Calculated properties

Within r²SCAN+rVV10, trigonal AgHgAsF6 (P312, #149) is found to have a magnetic moment of 0.00 Bohr magnetons per atom.
tetragonal TaNbCo6Al4 (I4/mmm, #139) (-2.25% biaxial strain parallel to (001), zero out-of-plane strain) was studied in mBEEF, where its computed band-gap energy equals 0.00 eV.
Within WC, cubic YTiF6 (Fm-3m, #225) is found to have a magnetic moment of 0.12 Bohr magnetons per atom.
hexagonal SmCdGa (P-62m, #189) was studied in HSE06 (remark: 4f levels left out), where its computed band-gap energy equals 0.00 eV.